DFT results

Experimentally, unstrained Ni3Al (Cu3Au type, Pm-3m) has a band gap of 0 eV (a metal, no gap). HISS predicts that gamma′-Ni3Al (space group #221) (+3.6% biaxial strain in the (110) plane) has a calculated band gap of 0.00 eV. r2SCAN predicts that Ba substituting for Ra in Ra2MgSb2 (space group Ibam) (1 in 12) has a lattice constant a of 7.615 Å, a lattice constant b of 14.71 Å, a lattice constant c of 7.205 Å, a mean distance from the doped site to its 8 nearest neighbours of 3.688 Å and a change in volume per atom of -0.517 %. r2SCAN gives trigonal ZnTiWO6 (space group #163) a field gradient Vzz (Zn) of 0.37 ×10²¹ V/m², a field gradient's asymmetry (Zn) of 0.00, a quadrupole coupling size (Zn) of 1.10 MHz, a highest NQR line (Zn) of 0.330 MHz, a field gradient Vzz (Ti) of 1.13 ×10²¹ V/m² and a field gradient's asymmetry (Ti) of 0.00. r2SCAN gives tetragonal ZrGa2 (space group #141) a states at the Fermi level of 0.33 per eV per atom. PBEsol+DMFT at 600 K with a fixed double counting, paramagnetic predicts that Li2YFe3Te6 (space group P-31m) (double counting: fixed, bands: pbesol, kelvin: 600) has a paramagnet's gap by DMFT of 0.0 eV, a paramagnet's largest lasting local moment along one axis by DMFT of 3.00 μB and a largest instantaneous local moment along one axis by DMFT of 3.11 μB. PBEsol+DMFT predicts that trigonal TiAlN2 (space group #156) has a largest lasting moment of a d shell in the paramagnet of 0.218 μB, a largest instantaneous moment of a d shell of 1.405 μB and a mass enhancement of the quasiparticles of 1.246. r2SCAN gives Zn3ScAlO6 (space group R3m) (at 300 K) a lattice thermal conductivity within one 100 nm grain (a) of 16 W/(m K), a lattice thermal conductivity within one 100 nm grain (b) of 16 W/(m K) and a lattice thermal conductivity within one 100 nm grain (c) of 3.9 W/(m K). HSE06 gives monoclinic Na3Rh2PuS6 (space group #12) a calculated band gap of 1.65 eV.